Calculated properties

[r2SCAN+rVV10] GaGeSr(10-13) slab (space group P63/mmc, #194): surface formation energy = 0.8 J/m²
[r2SCAN] Mn2NiO6(10-11) slab (space group P-31m, #162), terminated by O over O and Mn: surface formation energy = 0.9 J/m²
[r2SCAN] Tl2Ta3NbO11 (space group C2/c), (10-1) surface: surface formation energy = 0.9 J/m²
[r2SCAN] CaGe3O4(10-12) slab (space group P-62c, #190): surface formation energy = 0.6 J/m²
[r2SCAN] N4S4(312) slab (space group I-42m, #121): surface formation energy = 0.0 J/m²
[r2SCAN] β-Sn2P2O7 (space group P-1), (010) surface, ending in Sn over O: surface formation energy = 0.4 J/m²
[r2SCAN] O5PbTi2(001) slab (space group Pmmn, #59), terminated by Pb over 2 O and 2 Ti: surface formation energy = 0.5 J/m²
[r2SCAN] BeAg2I4 (space group I-42m), (101) surface, 11.2 Å film: surface formation energy = 0.1 J/m²